First-principles data

A neutral Si vacancy in SrAuSi3 [I4mm] (site 4b at 0 0.5 0.24, Si-rich) was studied in DFT-r2SCAN, where its unrelaxed defect formation energy equals 0.63 eV.
Within DFT-r2SCAN, IrRu5W2 [I4/mmm] is found to have a real part of the dielectric function at 633 nm of -4.5 and an ε″(633 nm) of 41.
Within DFT-r2SCAN, a dilute Mo solute in B82-Zr2Al [P63/mmc] (remark: it replaces Zr) is found to have a dissolution enthalpy under solute-saturated conditions of 0.77 eV and a ΔV on adding the solute of -9.6 Å³ per solute atom.
Within r²SCAN+rVV10, Pt5SiSb [P4/mmm] is found to have a bulk modulus B of 221 GPa.
Within DFT-r2SCAN, Ga2Se5 [C2] is found to have a total magnetic moment per atom of 0.0 μ_B/atom.
AuCuS [Cmcm] (at 300 K) was studied in DFT-r2SCAN, where its lattice component of thermal conductivity (κl) equals 3.0 W/mK, its lattice thermal conductivity without isotope scattering equals 3.0 W/mK, its lattice thermal conductivity at a grain size of 100 nm equals 2.3 W/mK, its phononic thermal diffusivity equals 1.6 mm²/s, its constant-volume heat capacity equals 1.85 MJ/(m³ K) and its heat-capacity-weighted relative anharmonic linewidth (% of phonon frequency) equals 3.3.
Within DFT-r2SCAN, Al4CoZr [Pmma] is found to have a hyperbolic spectral bandwidth Δ(ħω) of 0.00 eV and an average interband contribution to Im(ε) in the 800–2500 nm range of 35.
Within DFT-HSE06, CsTlMgBr4 [P21/m] is found to have a computed smallest direct gap of 4.51 eV, a computed E_gap with SO coupling of 4.10 eV and a computed minimum vertical band gap in the presence of SOC of 4.15 eV.
Within r²SCAN+rVV10 with HSE06 band edges, monoclinic Ta2Se3(10-1) on a zinc-blende BeTe(110) substrate (remark: this method failed a lab check: a barrier's change between two metals on one substrate) is found to have an n-SBH of 1.27 eV and a p-SBH of 1.11 eV.
y-Y2Si2O7 was studied in DFT-r2SCAN, where its computed largest gap near EF equals 5.997 eV and its computed energy of the lowest unoccupied state relative to the highest occupied state equals 5.997 eV.
Within DFT-r2SCAN, SrPt3Al9 [R32] is found to have a volume of 18 A^3/atom.
CoIr2Ba [R3m] was studied in WC (remark: doubtful: it includes the strain energy of another functional's geometry), where its heat of formation equals 0.0 eV/atom.
demicheleite-(Br) (BiSBr) was studied in r²SCAN+rVV10, where its vibrational free energy F_vib at T = 50 K equals 24 meV/atom, its vibrational free energy F_vib at T = 100 K equals 17 meV/atom, its vibrational free energy F_vib at T = 200 K equals -10 meV/atom, its vibrational free energy F_vib at T = 298 K equals -49 meV/atom, its vibrational free energy F_vib at T = 600 K equals -209 meV/atom and its vibrational free energy F_vib at T = 1000 K equals -482 meV/atom.
Within DD-RSH-CAM, ordered WS1.5Se0.5 [Pm] is found to have a computed band-gap energy of 1.7 eV.
In3CuPt2La3 [P-62m] was studied in PBEsol with spin–orbit coupling, where its intrinsic resistivity at 300 K equals 42 uOhm cm.
TaMg2Se3 [P-3m1] was studied in DFT-r2SCAN, where its volume equals 19 A^3/atom.
ZnMnBaF6 [P312] was studied in MACE-MPA-0 (machine-learned potential), where its lowest Γ-point phonon frequency excluding acoustic modes (imaginary reported as negative) equals 56.14 cm^-1.
Rh2SmSi2 [I4/mmm] was studied in DFT-r2SCAN, where its imaginary part of the interband dielectric function at 0.5 eV equals 45, its imaginary part of the interband dielectric function at 0.75 eV equals 40, its imaginary part of the interband dielectric function at 1 eV equals 34, its imaginary part of the interband dielectric function at 1.25 eV equals 24, its imaginary part of the interband dielectric function at 1.5 eV equals 22 and its imaginary part of the interband dielectric function at 2 eV equals 16.
AlSrSi [P6_3/mmc] was studied in DFT-r2SCAN, where its reflectance dip wavelength equals 690 nm and its reflectance at the dip equals 25 %.
zincblende BeSe was studied in r²SCAN+rVV10, where its volume equals 17 A^3/atom.
Within r²SCAN+rVV10, Sc2BaSb2 [I4/mmm] is found to have a minimum Sc–Sb interatomic distance of 2.91 angstrom and a minimum Ba–Sb interatomic distance of 3.76 angstrom.
Within DFT-r2SCAN, PdCaBN [P4/nmm] is found to have a Ca 3d projected DOS at the Fermi level (states/eV per Ca atom) of 0.074, a Pd 4d projected DOS at the Fermi level (states/eV per Pd atom) of 0.065, a B 2p projected DOS at the Fermi level (states/eV per B atom) of 0.071 and a N 2p projected DOS at the Fermi level (states/eV per N atom) of 0.046.
Within DFT-r2SCAN, PbHf2Ca3O9 [P-3m1] is found to have a D_calc of 6.512 g/cm3, an average nearest-neighbor distance ⟨dNN⟩ of 2.148 angstrom, an a-axis length of 5.777 angstrom, a unit cell dimension c of 7.308 angstrom and an average of the 12 shortest interatomic distances from the Ca site of 2.896 angstrom.
Within r²SCAN with HSE06 band edges, Li replacing Zn (Li_Zn) in Ga2ZnSe4 [P-42m] (in the growth that favours it most) (remark: further charges may be stable) is found to have a midgap formation energy of 0.30 eV.
Within DFT-HSE06, ZnLu2La [P4mm] is found to have a lowest Γ-point phonon frequency excluding acoustic modes (imaginary reported as negative) of 69.11 cm^-1.
UCoKTe3 [Cmcm] was studied in r²SCAN+rVV10, where its DOS at EF with SOC equals 0.38 per eV per atom.
Within DFT-r2SCAN, SrGa2Te4 [I-4] is found to have a r2SCAN-BTE κl ∥ a at 300 K of 0.88 W/mK, a κL along b at 300 K (r2SCAN, phonon BTE) of 0.88 W/mK, a phonon thermal conductivity along the c axis at 300 K from r2SCAN Boltzmann transport calculations of 0.43 W/mK, a phonon mean free path at 50% cumulative lattice thermal conductivity at 300 K (BTE, r2SCAN) of 15.1 nm, an isotopically pure average lattice thermal conductivity at 300 K (r2SCAN, BTE) of 0.74 W/mK and a four-phonon scattering rate of heat-carrying phonons normalized to their total rate at 300 K (Boltzmann equation, r2SCAN functional) of 16.6 %.
Within DFT-r2SCAN, Fe2ZnAl3 [P4/mmm] is found to have a reflectance dip wavelength of 480 nm and a reflectance at the dip of 45 %.
Al2Cu4Zr3 [C2/m] was studied in DFT-r2SCAN, where its occupation n_4d per Zr atom equals 3.1, its normalized first moment of the occupied Zr 4d projected density of states about EF equals -2.01 eV, its occupation n_3d per Cu atom equals 9.6, its normalized first moment of the occupied Cu 3d projected density of states about EF equals -3.35 eV, its occupation n_3p per Al atom equals 2.7 and its normalized first moment of the occupied Al 3p projected density of states about EF equals -2.47 eV.
Within r²SCAN+rVV10, CaCl2·2H2O [Pbcn] is found to have an energy above the convex hull of 18 meV/atom, an E_coh of 3.87 eV/atom and a D_calc of 1.93 g/cm3. In the lab, CaCl2·2H2O (Pbcn) shows a density of 1.85 g/cm³ (298 K).
V4SiSe4S4 [F-43m] was studied in DFT-r2SCAN (remark: the magnetic order is undecided), where its maximum magnetic moment on an individual atom equals 1.35 μ_B and its magnetization equals 0.00 T.
Within PBEsol0, ScRbSeS [Pm] (3 + 3 superlattice) is found to have a computed band-gap energy of 3.2 eV.